First-principles data

With r2SCAN+SOC, we obtain for ordered CsBr0.8Cl0.2 (Immm) a valence-band spin splitting Δ_v of 0.00 meV, a spin-splitting parameter α of the valence band of 0.00 eV Å, a conduction-electron spin splitting of 0.00 meV and a spin-splitting coefficient α for conduction electrons of 0.00 eV Å.

With r2SCAN with HSE06 band edges, we obtain for a Na vacancy (V(Na)) in NaBS2O8 (P2/c) (remark: further charges may be stable) an emission bandwidth at 300 K for electron capture by a center of charge 0 of 0.96 eV.

With HSE, we obtain for the (10-11) surface plane of nowackiite (Cu6Zn3As4S12) (terminated by S over Cu and Zn, from the bulk band edges) a surface electron affinity (EA) of 4.6 eV.

Calculations on Cs4SnPbSb4 (I222) with r²SCAN yield an E_f of -0.5 eV per atom.

With r²SCAN, we obtain for TlGaMo2O8 (P-3m1) an EFG V_zz (Mo) of 1.91 ×10²¹ V/m², an EFG asymmetry (Mo) of 0.00, a magnitude of C_Q(Mo) of 1.02 MHz and a max. NQR freq. (Mo) of 0.305 MHz.

With AM05+SOC, we obtain for HfMoSb (I4/mmm) an electronic density of states near the Fermi level (within about 0.4 eV) of 0.382 states/eV per atom.

With r²SCAN, we obtain for Mn on In's site in amorphous In2O3 (mean over sites, Fermi level at the valence band's top, against δ-Mn and tetragonal In) (remark: the same calculation in HSE06 failed its lab check; a learned potential made the glass) a defect formation energy (q = +1) of -1.68 eV and a defect formation energy (q = 0) of -0.36 eV.

Calculations on Lu2CuO4 (I4/mmm) with Meep, on r2SCAN+U with the gap of HSE06 yield a wire-grid polarizer extinction ratio at 193 nm of 5.7 dB and an optical transmission through the wire-grid polarizer (WGP) at 193 nm of 68 %.